Computed values

1. α-SnO in P4/nmm: HSE06 + SOC Seebeck coefficient along a at zero doping and T = 300 K -426 uV/K, Seebeck coefficient along a at zero doping and T = 600 K -240 uV/K, Seebeck coefficient along a at zero doping and T = 900 K -181 uV/K, undoped c-axis Seebeck coefficient at room temperature -96 uV/K, undoped c-axis Seebeck coefficient at 600 K -41 uV/K, undoped c-axis Seebeck coefficient at 900 K -25 uV/K
2. wurtzite cadmium oxide: r2SCAN + SOC (remark: The undoped crystal's own electrons and holes change the coefficient by 10 μV/K or more up to 10¹⁹ per cm³ at 300 K, up to 10²⁰ at 600 K and up to 10²⁰ at 900 K, and the second set's often at heavier doping and lower temperature too. Those values, of which some even have their sign reversed, hang on the gap, and on giving electrons and holes the same relaxation time. r2SCAN usually makes a gap too narrow. HSE06 gives these bands a gap of 1.10 eV) intrinsic Seebeck coefficient at room temperature -231 uV/K, intrinsic Seebeck coefficient at 600 K -133 uV/K, intrinsic Seebeck coefficient at 900 K -108 uV/K
3. ordered Hg0.5Cd0.5Te in P-4m2, #115: HSE06 + SOC intrinsic Seebeck coefficient at room temperature -589 uV/K, intrinsic Seebeck coefficient at 600 K -286 uV/K, intrinsic Seebeck coefficient at 900 K -187 uV/K
4. NiTaB2 in Pnma, #62: HSE06 + SOC intrinsic Seebeck coefficient at room temperature 3 uV/K, intrinsic Seebeck coefficient at 600 K 8 uV/K, intrinsic Seebeck coefficient at 900 K 11 uV/K
5. hafnium trisulfide in Cmcm, #63: r2SCAN + SOC (remark: The undoped crystal's own electrons and holes change the coefficient by 10 μV/K or more up to 10¹⁸ per cm³ at 900 K, and the second set's often at heavier doping and lower temperature too. Those values hang on the gap, and on giving electrons and holes the same relaxation time. r2SCAN usually makes a gap too narrow. HSE06 gives these bands a gap of 1.79 eV) Seebeck coefficient along a at zero doping and T = 900 K -537 uV/K, thermopower S (undoped, b direction, 900 K) 86 uV/K, undoped c-axis Seebeck coefficient at 600 K -571 uV/K, undoped c-axis Seebeck coefficient at 900 K -347 uV/K
6. BiInPd2Zr2 in I-42d, #122: r2SCAN + SOC (remark: The undoped crystal's own electrons and holes change the coefficient by 10 μV/K or more up to 10¹⁹ per cm³ at 600 K and up to 10²⁰ at 900 K, and the second set's often at heavier doping and lower temperature too. Those values, of which some even have their sign reversed, hang on the gap, and on giving electrons and holes the same relaxation time. HSE06 gives these bands a gap of 0.56 eV) intrinsic Seebeck coefficient at room temperature -222 uV/K, intrinsic Seebeck coefficient at 600 K -141 uV/K, intrinsic Seebeck coefficient at 900 K -120 uV/K
7. PdSr2O3 in Immm, #71: r2SCAN + SOC (remark: The undoped crystal's own electrons and holes change the coefficient by 10 μV/K or more up to 10¹⁹ per cm³ at 600 K and up to 10²⁰ at 900 K, and the second set's often at heavier doping and lower temperature too. Those values, of which some even have their sign reversed, hang on the gap, and on giving electrons and holes the same relaxation time. r2SCAN usually makes a gap too narrow. HSE06 gives these bands a gap of 2.03 eV) undoped c-axis Seebeck coefficient at room temperature -944 uV/K, undoped c-axis Seebeck coefficient at 600 K -467 uV/K, undoped c-axis Seebeck coefficient at 900 K -242 uV/K
8. CuScTe2 in C2/m: r2SCAN + SOC (remark: The undoped crystal's own electrons and holes change the coefficient by 10 μV/K or more up to 10¹⁸ per cm³ at 300 K, up to 10¹⁹ at 600 K and up to 10²⁰ at 900 K, and the second set's often at heavier doping and lower temperature too. Those values hang on the gap, and on giving electrons and holes the same relaxation time. r2SCAN usually makes a gap too narrow. HSE06 gives these bands a gap of 0.48 eV) Seebeck coefficient S of the undoped material in its most conductive direction at room temperature 67 uV/K, Seebeck coefficient S of the undoped material in its most conductive direction at 600 K -36 uV/K, Seebeck coefficient S of the undoped material in its most conductive direction at 900 K -25 uV/K, Seebeck coefficient α without doping (second most conductive axis, T = 300 K) 47 uV/K, Seebeck coefficient α without doping (second most conductive axis, T = 600 K) 164 uV/K, Seebeck coefficient α without doping (second most conductive axis, T = 900 K) 41 uV/K
9. ordered Mg0.5Hg0.5SnP2 in I-4, #82: HSE06 + SOC intrinsic Seebeck coefficient at 900 K -452 uV/K
10. Mg5SrSb4 in P-3m1, #164: r2SCAN + SOC (remark: The undoped crystal's own electrons and holes change the coefficient by 10 μV/K or more up to 10¹⁸ per cm³ at 600 K and up to 10¹⁹ at 900 K, and the second set's often at heavier doping and lower temperature too. Those values hang on the gap, and on giving electrons and holes the same relaxation time. r2SCAN usually makes a gap too narrow. HSE06 gives these bands a gap of 0.71 eV) intrinsic Seebeck coefficient at 600 K -146 uV/K, intrinsic Seebeck coefficient at 900 K -159 uV/K
11. Al2CuAgSe4 in I-42m, #121: r2SCAN + SOC (remark: The undoped crystal's own electrons and holes change the coefficient by 10 μV/K or more up to 10¹⁸ per cm³ at 900 K, and the second set's often at heavier doping and lower temperature too. Those values hang on the gap, and on giving electrons and holes the same relaxation time. r2SCAN usually makes a gap too narrow. HSE06 gives these bands a gap of 1.68 eV) Seebeck coefficient along a at zero doping and T = 600 K -701 uV/K, Seebeck coefficient along a at zero doping and T = 900 K -475 uV/K, undoped c-axis Seebeck coefficient at 600 K -616 uV/K, undoped c-axis Seebeck coefficient at 900 K -457 uV/K
12. MgCu2O4 in I4_1/a, #88: r2SCAN + SOC (remark: The undoped crystal's own electrons and holes change the coefficient by 10 μV/K or more up to 10¹⁸ per cm³ at 600 K and up to 10¹⁹ at 900 K, and the second set's often at heavier doping and lower temperature too. Those values, of which some even have their sign reversed, hang on the gap, and on giving electrons and holes the same relaxation time. r2SCAN usually makes a gap too narrow; The holes are so heavy that they may hop rather than move in bands, which the calculation assumes) Seebeck coefficient along a at zero doping and T = 600 K -527 uV/K, Seebeck coefficient along a at zero doping and T = 900 K -388 uV/K, undoped c-axis Seebeck coefficient at 600 K -298 uV/K, undoped c-axis Seebeck coefficient at 900 K -334 uV/K